Calculated properties

At the PBEsol+DMFT level, VFeCoGa (F-43m) (-1.6% uniaxial strain along [001]) shows a Sommerfeld coefficient γ of 25.136 mJ/(mol K²).
At the r2SCAN level, Y2Au5Zn5 (Pmmm) shows an energy above hull (E_hull) of 24 meV atom⁻¹, a cohesion energy of 3.26 eV atom⁻¹, a total density of states (TDOS) at EF of 0.44 per eV per atom, a band value of the electronic specific heat coefficient of 12.4 mJ/(mol K²), a mass per unit volume of 11.3 g/cm3 and an E_form (SOC) of -0.554 eV atom⁻¹.
According to r2SCAN, Sm3Cu3Sb4 (I-43d) has a heat capacity at 50 K and constant volume of 104 J/(mol K), a heat capacity at 100 K and constant volume of 191 J/(mol K), a heat capacity at 200 K and constant volume of 232 J/(mol K), a heat capacity at 298 K and constant volume of 242 J/(mol K), a heat capacity at 600 K and constant volume of 247 J/(mol K) and a heat capacity at 1000 K and constant volume of 249 J/(mol K).
At the r2SCAN level, W₂Be₁₇ (R3̄m) shows an energy above hull (E_hull) of 26 meV atom⁻¹, a cohesion energy of 4.34 eV atom⁻¹, a total density of states (TDOS) at EF of 0.27 per eV per atom, a band value of the electronic specific heat coefficient of 12.2 mJ/(mol K²), a mass per unit volume of 5.38 g/cm3 and an E_form (SOC) of -0.099 eV atom⁻¹.
At the r2SCAN level, Mo₂Co (I4/mcm) shows an energy above hull (E_hull) of 126 meV atom⁻¹, a cohesion energy of 5.20 eV atom⁻¹, a total density of states (TDOS) at EF of 0.91 per eV per atom, a band value of the electronic specific heat coefficient of 6.42 mJ/(mol K²) and a mass per unit volume of 9.99 g/cm3.
At the r2SCAN level, Ba₃Pt₂Ag₃ (Cmcm) shows an energy above hull (E_hull) of 52 meV atom⁻¹, a cohesion energy of 3.77 eV atom⁻¹, a total density of states (TDOS) at EF of 0.27 per eV per atom, a band value of the electronic specific heat coefficient of 5.20 mJ/(mol K²), a mass per unit volume of 7.92 g/cm3 and an E_form (SOC) of -0.477 eV atom⁻¹.
At the r2SCAN level, full-Heusler Mn₂TiSi shows an energy above hull (E_hull) of 90 meV atom⁻¹, a cohesion energy of 4.36 eV atom⁻¹, a total density of states (TDOS) at EF of 0.64 per eV per atom, a band value of the electronic specific heat coefficient of 6.00 mJ/(mol K²) and a mass per unit volume of 6.49 g/cm3.
According to r2SCAN, Sc2AuSi2 (C2/m) has an energy above hull (E_hull) of 37 meV atom⁻¹, a cohesion energy of 4.96 eV atom⁻¹, a total density of states (TDOS) at EF of 0.52 per eV per atom, a band value of the electronic specific heat coefficient of 6.15 mJ/(mol K²), a mass per unit volume of 6.41 g/cm3 and an E_form (SOC) of -0.812 eV atom⁻¹.